Calculated properties

Task: estimate the r2SCAN result for AuRh5Zr6 (Immm, No. 71).
Answer: spectral extent of optical hyperbolicity 0.00 eV and absorptive part ε2 of the interband dielectric function averaged from 800 to 2500 nm 41

Task: estimate the LDA result for CSe2 (carbon diselenide) (Cmce, No. 64) (under 1.5 GPa).
Answer: volume per atom 21.9 Å³ per atom

Task: estimate the r2SCAN+rVV10 result for MgF2 (magnesium difluoride) (Pa-3, No. 205).
Answer: calculated band gap 8.03 eV
Measurements on MgF2 (P42/mnm) find an optical gap of 11.8 eV (single crystal, approximate one-photon absorption edge).

Q: What does r2SCAN give for Ni2Sr3O6 (R-3c, No. 167)?
A: The density is 5.67 g cm⁻³, the E_hull (compound itself excluded from the hull) is 1 meV/atom and the cohesive energy Ec is 5.09 eV/atom.

Q: What does r2SCAN give for Ga12AgMg3 (P4/mmm, No. 123)?
A: The stiffness matrix element C11 is 83.0 GPa, the stiffness matrix element C12 is 48.4 GPa, the stiffness matrix element C13 is 49.5 GPa, the stiffness matrix element C33 is 83.9 GPa, the stiffness matrix element C44 is -0.4 GPa and the stiffness matrix element C66 is 8.1 GPa.

Task: estimate the HISS result for Ti3MoCN (Amm2, No. 38).
Answer: calculated band gap 0.00 eV

Q: What does r2SCAN+rVV10 shifted to the HSE06 gap give for GeClF (P1)?
A: The refractive index for 589 nm light polarised at an angle of 26° to the a-axis is 1.81, the RI at 589 nm (47° from the c axis) is 1.91 and the n(589 nm) at 47° from the b axis is 2.08.

Q: What does r2SCAN+U give for SrMoO3 (strontium molybdenum trioxide) (C2/m, No. 12)?
A: The m*h,b is 1.4 m_e, the hole mass 2° off the ab-plane normal is 1.8 m_e and the hole effective mass at 2° from the a axis is 17 m_e.